Calculated properties

r2SCAN+rVV10 predicts that monoclinic MgGeF₄ (space group C2) has a shortest Ge–F distance of 1.86 Å and a shortest Mg–F distance of 1.89 Å.
r2SCAN+rVV10 predicts that orthorhombic In₂PrCl₅ (space group Pnma) has a heat of formation of -1.88 eV/atom.
DFT-r2SCAN gives hexagonal hafnium(III) nitride (HfN) (space group P6₃/mmc) (remark: metallic, and in good metals electrons carry most of the heat) an electronic part of the thermal conductivity at 300 K derived from the electrical resistivity via the W–F law of 43 W/(m K), a bulk-to-shear modulus ratio of 1.62, a speed of longitudinal sound waves of 6.06 km s⁻¹, a vt of 3.53 km s⁻¹, a mean acoustic wave velocity of 3.91 km s⁻¹, a Debye characteristic temperature of 514 K and a minimum lattice thermal conductivity κ_min of 1.4 W/(m K). Experiment gives HfN (NaCl type, Fm-3m) a Debye temperature of 291 K (298 K, diffraction, X-ray Debye-Waller factors).
TASK predicts that triclinic RuLaBa₂O₆ (space group P1̄) ((100) biaxial strain, ε = +0.5%) (remark: not the ground state) has a net spin moment of 0.30 Bohr magnetons per atom.